Computed values

According to hybrid DFT (HSE06), Ca2PF in Pmmn has a longest F bond length in the first coordination shell of 2.447 Å.